- Cs5Br4F in #79: r²SCAN+rVV10 average Cs Bader charge 0.84 e, average Br Bader charge -0.83 e, average F Bader charge -0.89 e
- CrVTe4 in #12: r²SCAN+rVV10 average Cr Bader charge 0.93 e, average V Bader charge 1.14 e, average Te Bader charge -0.52 e
- RbSc5Te8 in #12: r²SCAN+rVV10 average Rb Bader charge 0.84 e, average Sc Bader charge 1.69 e, average Te Bader charge -1.16 e
- Sr4AgIn12 in #229: r2SCAN meta-GGA average Sr Bader charge 1.30 e, average Ag Bader charge -0.52 e, average In Bader charge -0.39 e
- NbNi2Pt6 in #12: r2SCAN meta-GGA average Nb Bader charge 1.70 e, average Ni Bader charge 0.27 e, average Pt Bader charge -0.37 e
- C13H14AgBF4N2S2 in P-1: r²SCAN+rVV10 average Ag Bader charge 0.60 e, average B Bader charge 2.51 e, average C Bader charge 0.12 e, average N Bader charge -1.30 e, average H Bader charge 0.08 e, average S Bader charge 0.12 e
- BeSiAsP in #9: r2SCAN meta-GGA average Be Bader charge 1.59 e, average Si Bader charge 1.78 e, average As Bader charge -1.49 e, average P Bader charge -1.88 e
- VRhH in P4/mmm: r2SCAN meta-GGA average V Bader charge 1.12 e, average Rh Bader charge -0.70 e, average H Bader charge -0.43 e
- MgAs4 in P21/c: r2SCAN meta-GGA average Mg Bader charge 1.62 e, average As Bader charge -0.41 e
- CdMnSe2 in #156: r²SCAN+rVV10 average Cd Bader charge 0.81 e, average Mn Bader charge 1.14 e, average Se Bader charge -0.97 e
- AuTeO4 in #14: r2SCAN meta-GGA average Au Bader charge 1.05 e, average Te Bader charge 3.38 e, average O Bader charge -1.11 e
- CsAgAcBr5 in #15: r²SCAN+rVV10 average Cs Bader charge 0.86 e, average Ag Bader charge 0.50 e, average Ac Bader charge 2.17 e, average Br Bader charge -0.71 e
- LaY2Cu4Ga2 in #12: r2SCAN meta-GGA average La Bader charge 1.33 e, average Y Bader charge 1.57 e, average Cu Bader charge -0.77 e, average Ga Bader charge -0.70 e
- Sc4Ru2Cu in #166: r2SCAN meta-GGA average Sc Bader charge 1.41 e, average Ru Bader charge -2.36 e, average Cu Bader charge -0.94 e
- Ba8AgO2 in #15: r²SCAN+rVV10 average Ba Bader charge 0.58 e, average Ag Bader charge -1.67 e, average O Bader charge -1.49 e
- Y7Ag3 in #186: r2SCAN meta-GGA average Y Bader charge 1.04 e, average Ag Bader charge -2.42 e
- BaMgAu2Al in I-4m2: r2SCAN meta-GGA average Ba Bader charge 1.30 e, average Mg Bader charge 1.51 e, average Au Bader charge -2.03 e, average Al Bader charge 1.26 e
- HfZr2O in Pnna: r2SCAN meta-GGA average Hf Bader charge 0.22 e, average Zr Bader charge 0.64 e, average O Bader charge -1.51 e
- CuAu2Sn4 in #12: r2SCAN meta-GGA average Cu Bader charge -0.07 e, average Au Bader charge -0.91 e, average Sn Bader charge 0.47 e
- Nb6VW in #38: r2SCAN meta-GGA average Nb Bader charge 0.13 e, average V Bader charge 0.32 e, average W Bader charge -1.09 e
- ULMOF-2 (C14H8Li2O4): r²SCAN+rVV10 average Li Bader charge 0.91 e, average H Bader charge 0.07 e, average C Bader charge 0.22 e, average O Bader charge -1.35 e
- Ti4SiC2Sb in P-6m2: r2SCAN meta-GGA average Ti Bader charge 1.52 e, average Si Bader charge -1.09 e, average C Bader charge -2.05 e, average Sb Bader charge -0.90 e
- Cu5IrCl12 in #12: r²SCAN+U+rVV10 average Cu Bader charge 0.94 e, average Ir Bader charge 1.07 e, average Cl Bader charge -0.48 e
- Y3Zr4 in P63/m: r2SCAN meta-GGA average Y Bader charge 0.79 e, average Zr Bader charge -0.58 e
- La3Pt4P4 in #71: r2SCAN meta-GGA average La Bader charge 1.65 e, average Pt Bader charge -0.75 e, average P Bader charge -0.48 e
- C9H6FNO3S in #2: r²SCAN+rVV10 average C Bader charge 0.09 e, average H Bader charge 0.08 e, average O Bader charge -1.14 e, average N Bader charge -0.54 e, average S Bader charge 3.36 e, average F Bader charge -0.72 e
- Mg3InSn2 in #65: r2SCAN meta-GGA average Mg Bader charge 1.46 e, average In Bader charge -1.23 e, average Sn Bader charge -1.57 e
- Mn3NiRh12 in #123: r2SCAN meta-GGA average Mn Bader charge 0.92 e, average Ni Bader charge 0.28 e, average Rh Bader charge -0.25 e
- TaNi2Rh in #38: r2SCAN meta-GGA average Ta Bader charge 1.47 e, average Ni Bader charge -0.35 e, average Rh Bader charge -0.78 e
- Mn2Ni9Ge in #123: r2SCAN meta-GGA average Mn Bader charge 0.69 e, average Ni Bader charge -0.17 e, average Ge Bader charge 0.18 e
- Ca3Ir2B in #15: r2SCAN meta-GGA average Ca Bader charge 1.34 e, average Ir Bader charge -1.96 e, average B Bader charge -0.09 e
- La4NiPd3 in Pmm2: r2SCAN meta-GGA average La Bader charge 1.32 e, average Ni Bader charge -1.17 e, average Pd Bader charge -1.37 e